Calculated properties

Compound  Symmetry  Case  Theory  Remark  Result
BaAgAlF6  P312  electrons as charge carriers  r2SCAN+SOC  -  Seebeck coefficient (1e+18 cm⁻³ doping, 300 K) -432 μV K⁻¹; Seebeck coefficient (1e+19 cm⁻³ doping, 300 K) -240 μV K⁻¹; Seebeck coefficient (1e+20 cm⁻³ doping, 300 K) -84 μV K⁻¹
Hf3ZrO8  I-42m  electrons as charge carriers  HSE06+SOC  -  Seebeck coefficient (1e+18 cm⁻³ doping, 300 K) -540 μV K⁻¹; Seebeck coefficient (1e+19 cm⁻³ doping, 300 K) -347 μV K⁻¹; Seebeck coefficient (1e+20 cm⁻³ doping, 300 K) -192 μV K⁻¹; Seebeck coefficient (1e+21 cm⁻³ doping, 300 K) -92 μV K⁻¹
3R-tungsten(IV) selenide  -  p-type conduction  r2SCAN+SOC  The undoped crystal's own electrons and holes change the coefficient by 10 μV/K or more up to 10¹⁸ per cm³ at 900 K, and the second set's often at heavier doping and lower temperature too. Those values hang on the gap, and on giving electrons and holes the same relaxation time. r2SCAN usually makes a gap too narrow. HSE06 gives these bands a gap of 1.36 eV  Seebeck coefficient (1e+18 cm⁻³ doping, 300 K) 474 μV K⁻¹; Seebeck coefficient (1e+19 cm⁻³ doping, 300 K) 281 μV K⁻¹; Seebeck coefficient (1e+20 cm⁻³ doping, 300 K) 129 μV K⁻¹; Seebeck coefficient (1e+21 cm⁻³ doping, 300 K) 37 μV K⁻¹
Mg2Pt3O8  C2/m  electrons  r2SCAN+SOC  -  Seebeck coefficient (1e+18 cm⁻³ doping, 300 K) -683 μV K⁻¹; Seebeck coefficient (1e+19 cm⁻³ doping, 300 K) -485 μV K⁻¹; Seebeck coefficient (1e+20 cm⁻³ doping, 300 K) -290 μV K⁻¹; Seebeck coefficient (1e+21 cm⁻³ doping, 300 K) -115 μV K⁻¹
CsCa(CO3)F  P-62m  electrons as charge carriers  HSE06+SOC  -  Seebeck coefficient (1e+18 cm⁻³ doping, 300 K) -417 μV K⁻¹; Seebeck coefficient (1e+19 cm⁻³ doping, 300 K) -225 μV K⁻¹; Seebeck coefficient (1e+20 cm⁻³ doping, 300 K) -75 μV K⁻¹
AgGeBO4  I-4  electrons  HSE06+SOC  -  Seebeck coefficient (1e+18 cm⁻³ doping, 300 K) -381 μV K⁻¹; Seebeck coefficient (1e+19 cm⁻³ doping, 300 K) -192 μV K⁻¹; Seebeck coefficient (1e+20 cm⁻³ doping, 300 K) -58 μV K⁻¹
barium magnesium tetrafluoride  Cmcm  electrons as charge carriers  HSE06+SOC  -  Seebeck coefficient (1e+18 cm⁻³ doping, 300 K) -406 μV K⁻¹; Seebeck coefficient (1e+19 cm⁻³ doping, 300 K) -215 μV K⁻¹; Seebeck coefficient (1e+20 cm⁻³ doping, 300 K) -69 μV K⁻¹
molybdenum sulfoselenide  P-6m2  p-type conduction  HSE06+SOC  -  Seebeck coefficient (1e+18 cm⁻³ doping, 300 K) 541 μV K⁻¹; Seebeck coefficient (1e+19 cm⁻³ doping, 300 K) 343 μV K⁻¹; Seebeck coefficient (1e+20 cm⁻³ doping, 300 K) 153 μV K⁻¹; Seebeck coefficient (1e+21 cm⁻³ doping, 300 K) 36 μV K⁻¹
SnBS3  P21/c  p-type conduction  HSE06+SOC  -  Seebeck coefficient (1e+18 cm⁻³ doping, 300 K) 654 μV K⁻¹; Seebeck coefficient (1e+19 cm⁻³ doping, 300 K) 455 μV K⁻¹; Seebeck coefficient (1e+20 cm⁻³ doping, 300 K) 261 μV K⁻¹; Seebeck coefficient (1e+21 cm⁻³ doping, 300 K) 90 μV K⁻¹
YAgZnF6  P-31c  electrons  HSE06+SOC  -  Seebeck coefficient (1e+18 cm⁻³ doping, 300 K) -417 μV K⁻¹; Seebeck coefficient (1e+19 cm⁻³ doping, 300 K) -224 μV K⁻¹; Seebeck coefficient (1e+20 cm⁻³ doping, 300 K) -72 μV K⁻¹
CeMg2Si2-type BaPd2As2  -  electrons as charge carriers  r2SCAN+SOC  The undoped crystal's own electrons and holes change the coefficient by 10 μV/K or more up to 10²¹ per cm³ at 300 K, up to 10²¹ at 600 K and up to 10²¹ at 900 K, and the second set's often at heavier doping and lower temperature too. Those values hang on the overlap, and on giving electrons and holes the same relaxation time. r2SCAN can close a real gap  Seebeck coefficient (1e+18 cm⁻³ doping, 300 K) -8 μV K⁻¹; Seebeck coefficient (1e+19 cm⁻³ doping, 300 K) -8 μV K⁻¹; Seebeck coefficient (1e+20 cm⁻³ doping, 300 K) -7 μV K⁻¹; Seebeck coefficient (1e+21 cm⁻³ doping, 300 K) -3 μV K⁻¹
Sn4Te3Se  Cmmm  holes  HSE06+SOC  -  Seebeck coefficient (1e+18 cm⁻³ doping, 300 K) -12 μV K⁻¹; Seebeck coefficient (1e+19 cm⁻³ doping, 300 K) 56 μV K⁻¹; Seebeck coefficient (1e+20 cm⁻³ doping, 300 K) 67 μV K⁻¹
Sr2WO5  Pnma  holes  r2SCAN+SOC  -  Seebeck coefficient (1e+18 cm⁻³ doping, 300 K) 710 μV K⁻¹; Seebeck coefficient (1e+19 cm⁻³ doping, 300 K) 512 μV K⁻¹; Seebeck coefficient (1e+20 cm⁻³ doping, 300 K) 316 μV K⁻¹; Seebeck coefficient (1e+21 cm⁻³ doping, 300 K) 144 μV K⁻¹
As8Te9  R-3m  electrons  r2SCAN+SOC  The undoped crystal's own electrons and holes change the coefficient by 10 μV/K or more up to 10¹⁹ per cm³ at 300 K, up to 10²⁰ at 600 K and up to 10²⁰ at 900 K, and the second set's often at heavier doping and lower temperature too. Those values hang on the overlap, and on giving electrons and holes the same relaxation time. r2SCAN can close a real gap. HSE06 gives these bands no gap  Seebeck coefficient (1e+18 cm⁻³ doping, 300 K) -27 μV K⁻¹; Seebeck coefficient (1e+19 cm⁻³ doping, 300 K) -60 μV K⁻¹; Seebeck coefficient (1e+20 cm⁻³ doping, 300 K) -96 μV K⁻¹
SrMg(SO4)2  R-3  p-type conduction  HSE06+SOC  The holes are so heavy that they may hop rather than move in bands, which the calculation assumes  Seebeck coefficient (1e+18 cm⁻³ doping, 300 K) 790 μV K⁻¹; Seebeck coefficient (1e+19 cm⁻³ doping, 300 K) 592 μV K⁻¹; Seebeck coefficient (1e+20 cm⁻³ doping, 300 K) 395 μV K⁻¹; Seebeck coefficient (1e+21 cm⁻³ doping, 300 K) 211 μV K⁻¹
AlSiO3  P-31m  p-type conduction  r2SCAN+SOC  -  Seebeck coefficient (1e+18 cm⁻³ doping, 300 K) 524 μV K⁻¹; Seebeck coefficient (1e+19 cm⁻³ doping, 300 K) 328 μV K⁻¹; Seebeck coefficient (1e+20 cm⁻³ doping, 300 K) 150 μV K⁻¹; Seebeck coefficient (1e+21 cm⁻³ doping, 300 K) 56 μV K⁻¹
bismuth orthoarsenate  I41/a  electrons as charge carriers  r2SCAN+SOC  -  Seebeck coefficient (1e+18 cm⁻³ doping, 300 K) -570 μV K⁻¹; Seebeck coefficient (1e+19 cm⁻³ doping, 300 K) -373 μV K⁻¹; Seebeck coefficient (1e+20 cm⁻³ doping, 300 K) -187 μV K⁻¹; Seebeck coefficient (1e+21 cm⁻³ doping, 300 K) -57 μV K⁻¹
HfGe2O6  C2/c  p-type conduction  r2SCAN+SOC  -  Seebeck coefficient (1e+18 cm⁻³ doping, 300 K) 691 μV K⁻¹; Seebeck coefficient (1e+19 cm⁻³ doping, 300 K) 492 μV K⁻¹; Seebeck coefficient (1e+20 cm⁻³ doping, 300 K) 296 μV K⁻¹; Seebeck coefficient (1e+21 cm⁻³ doping, 300 K) 114 μV K⁻¹
SrMg2O3  Immm  electrons as charge carriers  r2SCAN+SOC  -  Seebeck coefficient (1e+18 cm⁻³ doping, 300 K) -385 μV K⁻¹; Seebeck coefficient (1e+19 cm⁻³ doping, 300 K) -196 μV K⁻¹; Seebeck coefficient (1e+20 cm⁻³ doping, 300 K) -61 μV K⁻¹
BaAlH5  Pna21  electrons as charge carriers  HSE06+SOC  -  Seebeck coefficient (1e+18 cm⁻³ doping, 300 K) -621 μV K⁻¹; Seebeck coefficient (1e+19 cm⁻³ doping, 300 K) -424 μV K⁻¹; Seebeck coefficient (1e+20 cm⁻³ doping, 300 K) -238 μV K⁻¹; Seebeck coefficient (1e+21 cm⁻³ doping, 300 K) -88 μV K⁻¹
RbCa2Nb3O10  P4/mmm  holes  HSE06+SOC  -  Seebeck coefficient (1e+18 cm⁻³ doping, 300 K) 746 μV K⁻¹; Seebeck coefficient (1e+19 cm⁻³ doping, 300 K) 547 μV K⁻¹; Seebeck coefficient (1e+20 cm⁻³ doping, 300 K) 349 μV K⁻¹; Seebeck coefficient (1e+21 cm⁻³ doping, 300 K) 150 μV K⁻¹
ilmenite-type zinc metatitanate  -  p-type conduction  r2SCAN+SOC  -  Seebeck coefficient (1e+18 cm⁻³ doping, 300 K) 743 μV K⁻¹; Seebeck coefficient (1e+19 cm⁻³ doping, 300 K) 545 μV K⁻¹; Seebeck coefficient (1e+20 cm⁻³ doping, 300 K) 350 μV K⁻¹; Seebeck coefficient (1e+21 cm⁻³ doping, 300 K) 172 μV K⁻¹
SrAg2SnSe2S2  C2  electrons  HSE06+SOC  -  Seebeck coefficient (1e+18 cm⁻³ doping, 300 K) -330 μV K⁻¹; Seebeck coefficient (1e+19 cm⁻³ doping, 300 K) -150 μV K⁻¹; Seebeck coefficient (1e+20 cm⁻³ doping, 300 K) -41 μV K⁻¹
Sr3AgSbO6  R-3c  p-type conduction  HSE06+SOC  -  Seebeck coefficient (1e+18 cm⁻³ doping, 300 K) 745 μV K⁻¹; Seebeck coefficient (1e+19 cm⁻³ doping, 300 K) 547 μV K⁻¹; Seebeck coefficient (1e+20 cm⁻³ doping, 300 K) 349 μV K⁻¹; Seebeck coefficient (1e+21 cm⁻³ doping, 300 K) 157 μV K⁻¹